DFT (PBEsol) predicts that Hf3NbC3N in #38 has a conventional cell volume of 187.5 Å³ and a number of atoms in the cell of 16.

r2SCAN+rVV10 predicts that Rb2CaCdP2 in #72 has a conventional cell volume of 707.8 Å³, a number of atoms in the cell of 24 and a volume per atom of 29.49 Å³.

DFT (PBE) predicts that CoSi in #225 has a conventional cell volume (Z = 4) of 101.3 Å³ and a volume per atom of 12.66 Å³.

r2SCAN meta-GGA gives YPd6Cd5 in P2/m a conventional cell volume of 211.1 Å³ and a number of atoms in the cell of 12.

DFT-LDA gives LaRhSi3 in #107 a conventional cell volume of 174.0 Å³, a number of formula units Z of 2 and a volume per atom of 17.40 Å³.

r2SCAN meta-GGA predicts that pyrochlore Am2Hf2O7 has a conventional cell volume (88 atoms) of 1199 Å³.

MACE-MPA-0 (machine-learned potential) predicts that Zr4O7Se in Pmm2 has a conventional cell volume of 169.6 Å³, a number of atoms in the cell of 12 and a volume per atom of 14.14 Å³.

Stillinger-Weber (force field) gives HgZn4S5 in I-4m2 a conventional cell volume (20 atoms) of 415.5 Å³.

rSCAN predicts that NaCdP in #216 has a conventional cell volume of 258.8 Å³, a number of atoms in the cell of 12 and a volume per atom of 21.56 Å³.

PBE+D3(BJ) predicts that In2Ga3AlN6 in #156 has a conventional cell volume (12 atoms) of 154.2 Å³.

r2SCAN+D3(BJ) predicts that WNbSe2Te2 in #187 has a conventional cell volume (6 atoms) of 141.6 Å³.

PET-MAD-S 1.6 (machine-learned potential) gives SnPtS4 in I41md a conventional cell volume (24 atoms) of 504.2 Å³.

PET-OMAD-S (machine-learned potential) gives WMo2Ga in #131 a conventional cell volume (8 atoms) of 119.4 Å³ and a volume per atom of 14.92 Å³.

DFT-LDA predicts that NaCuHgSiS4 in #82 has a conventional cell volume (16 atoms) of 327.7 Å³ and a volume per atom of 20.48 Å³.

DFT (PBEsol) gives Ta2Ag3 in I4/mmm a conventional cell volume (Z = 2) of 168.1 Å³.

r2SCAN meta-GGA gives Mg3Cu in #62 a conventional cell volume of 310.1 Å³, a number of atoms in the cell of 16 and a volume per atom of 19.38 Å³.